Calculated properties

sodium hexafluoroaluminate in #139 was studied in HSE06, where its cell volume equals 290.5 Å³, its number of formula units Z equals 2 and its volume per atom equals 14.53 Å³. the potassium platinum germanide KPt2Ge2 in #139 was studied in PBE, where its cell volume (Z = 2) equals 232.7 Å³. intermetallic CoFe in #221 was studied in EAM (force field), where its cell volume equals 22.74 Å³ and its number of formula units Z equals 1. tetragonal cesium perrhenate in #88 was studied in r2SCAN, where its cell volume equals 513.6 Å³ and its number of atoms in the cell equals 24. Within r2SCAN+rVV10, infinite-layer SrCuO2 is found to have a cell volume of 52.36 Å³, a number of formula units Z of 1 and a volume per atom of 13.09 Å³. the platinum mercury telluride Pt2HgTe3 in #164 was studied in MACE-MPA-0 (machine-learned potential), where its cell volume (Z = 2) equals 314.6 Å³. Ba2SO5 in #12 was studied in PW91, where its cell volume (32 atoms) equals 585.4 Å³. the strontium silver gold germanide SrAgAuGe in #59 was studied in r2SCAN, where its cell volume equals 1487 Å³ and its number of formula units Z equals 16. Within r2SCAN, the cobalt indium lead oxide CoIn2PbO6 in #146 is found to have a cell volume (hexagonal axes) of 376.6 Å³ and a number of formula units Z of 3. 6R-lead iodide in #166 was studied in revPBE+D3(BJ), where its cell volume (hexagonal axes, Z = 3) equals 371.3 Å³. the potassium lithium oxide KLiO in #129 was studied in r2SCAN, where its cell volume (6 atoms) equals 106.0 Å³. Ba4PoS3 in C2/m was studied in r2SCAN+rVV10, where its cell volume equals 570.2 Å³ and its number of atoms in the cell equals 16.